First-principles data

trigonal Sr3SeS2 (P-3m1) was studied in r2SCAN+rVV10, where its isochoric heat capacity (50 K) equals 48.6 J/(mol K), its isochoric heat capacity (100 K) equals 103.2 J/(mol K), its isochoric heat capacity (200 K) equals 135.0 J/(mol K), its isochoric heat capacity (298 K) equals 142.8 J/(mol K), its isochoric heat capacity (600 K) equals 147.6 J/(mol K) and its isochoric heat capacity (1000 K) equals 148.8 J/(mol K).
Within PBEsol+DMFT, tetragonal Pd3Sc2Mg (P4/mmm) (ε_[110] = +2.4%, uniaxial) is found to have an electronic heat capacity coefficient γ of 6.876 mJ/(mol K²).
Within r2SCAN+U+rVV10, monoclinic CuAg4Cl8 (C2/m) is found to have an energy above hull of 48 meV/atom, a states at Fermi level of 0.41 per eV per atom, an unenhanced Sommerfeld coefficient of 12.5 mJ/(mol K²) and a density of 4.43 g/cm³.
rhombohedral Cu2NiPd (R-3m) was studied in PBEsol+DMFT, where its electronic heat capacity coefficient γ equals 11.972 mJ/(mol K²).
orthorhombic NiMo5V6 (Immm) was studied in DFT (r2SCAN), where its energy above hull equals 29 meV/atom, its cohesive energy equals 5.19 eV/atom, its states at Fermi level equals 0.57 per eV per atom, its unenhanced Sommerfeld coefficient equals 16.0 mJ/(mol K²) and its density equals 8.39 g/cm³.
Within r2SCAN+rVV10, harmonic, at constant volume, hexagonal Hf3Se2 (P6_3/mmc) is found to have a harmonic heat capacity at 298 K by r2SCAN of 118.5 J/(mol K).
triclinic NiTl2As4Se8 (P-1) was studied in r2SCAN+rVV10, harmonic, where its ratio of the lowest phonon gap's upper edge to its lower (1 if there is no gap) by r2SCAN equals 1.14, its zero-point energy by r2SCAN equals 24.3 meV per atom and its vibrational entropy at 298 K by r2SCAN equals 652 J/(mol K).
Within PBEsol+DMFT, orthorhombic GaHgZnV (Amm2) is found to have an electronic heat capacity coefficient γ of 9.064 mJ/(mol K²).
tetragonal Al2PtPd2IrTi2 (P-4m2) was studied in DFT (r2SCAN), where its energy above hull equals 38 meV/atom, its cohesive energy equals 5.61 eV/atom, its states at Fermi level equals 0.73 per eV per atom, its unenhanced Sommerfeld coefficient equals 13.68 mJ/(mol K²), its density equals 10.51 g/cm³ and its formation energy with spin-orbit coupling equals -0.908 eV/atom.
rhombohedral Sn4Ir2Ni (R-3m) was studied in DFT (r2SCAN), where its energy above hull equals 49 meV/atom, its cohesive energy equals 4.79 eV/atom, its states at Fermi level equals 0.41 per eV per atom, its unenhanced Sommerfeld coefficient equals 6.79 mJ/(mol K²), its density equals 11.05 g/cm³ and its formation energy with spin-orbit coupling equals -0.216 eV/atom.
tetragonal ordered Mg0.5Zn0.5Ga (P4/mmm) was studied in DFT (r2SCAN), where its energy above hull equals 81 meV/atom, its cohesive energy equals 2.26 eV/atom, its states at Fermi level equals 0.31 per eV per atom, its unenhanced Sommerfeld coefficient equals 1.44 mJ/(mol K²) and its density equals 5.63 g/cm³.
Within DFT (r2SCAN), Ag12GaAl6 (R-3) is found to have an energy above hull of 44 meV/atom, a cohesive energy of 3.11 eV/atom, a states at Fermi level of 0.27 per eV per atom, an unenhanced Sommerfeld coefficient of 12.0 mJ/(mol K²) and a density of 8.08 g/cm³.
Within DFT (r2SCAN), trigonal HfLaSbO6 (P312) is found to have a vibrational entropy (50 K) of 17.1 J/(mol K), a vibrational entropy (100 K) of 54.0 J/(mol K), a vibrational entropy (200 K) of 126.9 J/(mol K), a vibrational entropy (298 K) of 189.0 J/(mol K), a vibrational entropy (600 K) of 324.0 J/(mol K) and a vibrational entropy (1000 K) of 433.8 J/(mol K).
Within DFT (r2SCAN), cubic Al2PdRu (Fm-3m) is found to have an energy above hull of 56 meV/atom, a cohesive energy of 5.24 eV/atom, a states at Fermi level of 0.36 per eV per atom, an unenhanced Sommerfeld coefficient of 3.36 mJ/(mol K²) and a density of 8.02 g/cm³.
Within PBEsol+DMFT, hexagonal Fe2LaGe (P6_3/mmc) is found to have an electronic heat capacity coefficient γ of 86.20 mJ/(mol K²).
Within DFT (r2SCAN), amorphous Ni0.54Co0.27Zr0.19 (remark: a learned potential made the glass) is found to have a vibrational entropy at 300 K of 3.85 k_B per atom and a zero-point energy of 33.2 meV/atom.
Within PBEsol+DMFT, RuSi2 (I4/mcm) is found to have an electronic heat capacity coefficient γ of 3.105 mJ/(mol K²).
tetragonal CuFe4Ti5 (P4/mmm) was studied in DFT (r2SCAN), where its energy above hull equals 24 meV/atom, its cohesive energy equals 4.78 eV/atom, its states at Fermi level equals 0.58 per eV per atom, its unenhanced Sommerfeld coefficient equals 13.6 mJ/(mol K²) and its density equals 6.56 g/cm³.
Within DFT (r2SCAN), hexagonal chromium diboride (CrB2) (P6_3/mmc) is found to have an energy above hull of 11 meV/atom, a cohesive energy of 5.63 eV/atom, a states at Fermi level of 0.29 per eV per atom, an unenhanced Sommerfeld coefficient of 2.07 mJ/(mol K²) and a density of 5.26 g/cm³. Experiment gives CrB2 (AlB2 type, P6/mmm) a density of 5.16 g/cm³ (X-ray). Experiment gives CrB2 (P6/mmm) a Sommerfeld coefficient of 13.59 mJ/(mol K²).
Nb2V3Cr (R-3m) was studied in DFT (r2SCAN), where its energy above hull equals 0.0 meV/atom, its cohesive energy equals 5.11 eV/atom, its states at Fermi level equals 0.63 per eV per atom, its unenhanced Sommerfeld coefficient equals 8.94 mJ/(mol K²) and its density equals 7.32 g/cm³.
Within DFT (r2SCAN), monoclinic MnCrHf (Pm) is found to have an energy above hull of 44 meV/atom, a cohesive energy of 4.41 eV/atom, a states at Fermi level of 0.63 per eV per atom, an unenhanced Sommerfeld coefficient of 4.44 mJ/(mol K²), a density of 9.92 g/cm³ and a formation energy with spin-orbit coupling of -0.055 eV/atom.
Within DFT (r2SCAN), rhombohedral InAu2Mg4 (R-3m) is found to have an energy above hull of 34 meV/atom, a cohesive energy of 2.71 eV/atom, a states at Fermi level of 0.34 per eV per atom, an unenhanced Sommerfeld coefficient of 5.53 mJ/(mol K²), a density of 7.11 g/cm³ and a formation energy with spin-orbit coupling of -0.430 eV/atom.
orthorhombic GaInAgZr (Pmmm) was studied in DFT (r2SCAN), where its energy above hull equals 61 meV/atom, its cohesive energy equals 3.80 eV/atom, its states at Fermi level equals 0.31 per eV per atom, its unenhanced Sommerfeld coefficient equals 2.96 mJ/(mol K²) and its density equals 8.31 g/cm³.
Within DFT (r2SCAN), hexagonal Ir6PuSi4 (P-6m2) is found to have an energy above hull of 0.0 meV/atom, a cohesive energy of 6.73 eV/atom, a states at Fermi level of 0.44 per eV per atom, an unenhanced Sommerfeld coefficient of 11.4 mJ/(mol K²), a density of 15.44 g/cm³ and a formation energy with spin-orbit coupling of -0.832 eV/atom.
AuIn2 with zinc occupying 1 out of 7 gold sites and bismuth occupying 6 out of 14 indium sites was studied in DFT (r2SCAN) (remark: it fails the test of stability), where its volume change on forming from the elements equals 0.481 %, its heat of formation equals -0.114 eV/atom and its energy above competing phases equals 0.089 eV/atom.
Within r2SCAN+U, K3Ag2PuBr9 (C2/m) is found to have an energy above hull of 53 meV/atom, a states at Fermi level of 0.39 per eV per atom, an unenhanced Sommerfeld coefficient of 13.8 mJ/(mol K²), a density of 4.29 g/cm³ and a states at Fermi level with spin-orbit coupling of 0.39 per eV per atom.
A slab model of the (100) surface of GaNi4Pt4 (≈8-Å-thick layer, indices in the ordered crystal's lattice basis) was studied in PBEsol+DMFT, where its electronic heat capacity coefficient γ equals 80.190 mJ/(mol K²).
Within PET-OMAD-S (machine-learned potential), GaAl2PAs2 (P3m1) is found to have a lowest optical phonon at the zone centre (negative if imaginary) of 56.92 cm⁻¹, a mean linear thermal expansion coefficient at 300 K of 3.951 10⁻⁶/K, a thermal expansion coefficient across the c axis at 300 K of 4.503 10⁻⁶/K, a thermal expansion coefficient along the c axis at 300 K of 2.848 10⁻⁶/K, a mean Grüneisen parameter at 300 K of 0.505 and a heat capacity at constant pressure at 300 K of 132.90 J/(mol K).
tetragonal Cu3FeZr4 (P4/mmm) was studied in PBEsol+DMFT, where its electronic heat capacity coefficient γ equals 33.304 mJ/(mol K²).
tetragonal Sn3Pt12Ti (P4/mmm) was studied in DFT (r2SCAN), where its energy above hull equals 0.0 meV/atom, its cohesive energy equals 5.69 eV/atom, its states at Fermi level equals 0.30 per eV per atom, its unenhanced Sommerfeld coefficient equals 11.2 mJ/(mol K²), its density equals 17.81 g/cm³ and its formation energy with spin-orbit coupling equals -0.493 eV/atom.
amorphous Ta0.95Hf0.05O2.475 was studied in r2SCAN+rVV10 (remark: a learned potential made the glass), where its vibrational entropy at 300 K equals 2.42 k_B per atom and its zero-point energy equals 71.8 meV/atom.
Within PBEsol+DMFT, a (100) film of WRh2Cu (about 8 Å thick ({110} on the underlying tetragonal axes), with Ni for the outermost Cu) is found to have an electronic heat capacity coefficient γ of 12.304 mJ/(mol K²).